First-principles data

Within DFT-HSE06, titanium technetium oxide (Ti2TcO6) (space group Pnnm, no. 58) is found to have a volume of the unit cell (Z = 2) of 189.5 Å³.
the In-Al compound InAl4 (space group R-3m, no. 166) was studied in PET-OMat-S (machine-learned potential), where its volume of the unit cell (hexagonal axes) equals 283.6 Å³, its number of formula units Z equals 3 and its volume per atom equals 18.91 Å³.
Cd2SiGeP2Bi2 (space group C2) was studied in DFT-HSE06, where its volume of the unit cell equals 436.1 Å³ and its number of atoms in the cell equals 16.
SnGeS2Se2 (space group Cm, no. 8) was studied in PET-MAD-S 1.6+D3(BJ) (machine-learned potential), where its volume of the unit cell equals 549.9 Å³, its number of formula units Z equals 4 and its volume per atom equals 22.91 Å³.
Within HISS+SOC, V5Tl (space group Cmmm) is found to have a volume of the unit cell (Z = 2) of 171.2 Å³ and a volume per atom of 14.27 Å³.
cesium sodium arsenide (CsNa2As) (space group R-3m, no. 166) was studied in PBEsol+D3, where its volume of the unit cell (hexagonal axes) equals 383.9 Å³ and its number of atoms in the cell equals 12.
Within DFT (LDA), Al5P2As2Sb (space group Imm2) is found to have a volume of the unit cell (20 atoms) of 449.0 Å³ and a volume per atom of 22.45 Å³.
Within DFT-PBEsol, C54 TiSi2 (space group Fddd) is found to have a volume of the unit cell of 331.1 Å³ and a number of formula units Z of 8.
Ga2AlNSb2 (space group Imm2) was studied in DFT-HSE06, where its volume of the unit cell equals 254.0 Å³ and its number of atoms in the cell equals 12.
C10H10Cl2CdN6O2 (space group P-1, no. 2) was studied in HSE06+D3, where its volume of the unit cell (31 atoms) equals 337.5 Å³ and its volume per atom equals 10.89 Å³.
Within DFT-r2SCAN, scandium silicide (Sc2Si) (space group Pmma, no. 51) is found to have a volume of the unit cell (48 atoms) of 979.2 Å³ and a volume per atom of 20.40 Å³.
Within DFT-PBEsol, Na2Li2ZrS2O2 (space group C2/m, no. 12) is found to have a volume of the unit cell of 266.1 Å³, a number of formula units Z of 2 and a volume per atom of 14.78 Å³.
zinc potassium cyanide (K2Zn(CN)4) (space group Fd-3m, no. 227) was studied in DFT-r2SCAN, where its volume of the unit cell (88 atoms) equals 1956 Å³.
Within DFT-r2SCAN, LiMn2AsO6 (space group R3, no. 146) is found to have a volume of the unit cell (hexagonal axes, 30 atoms) of 293.7 Å³.
gold zinc oxide (Au2ZnO4) (space group I4_1/amd, no. 141) was studied in DFT-r2SCAN, where its volume of the unit cell (Z = 4) equals 396.7 Å³.
vacancy-ordered double perovskite rubidium hexachlorotitanate was studied in DFT-r2SCAN, where its volume of the unit cell (36 atoms) equals 993.8 Å³.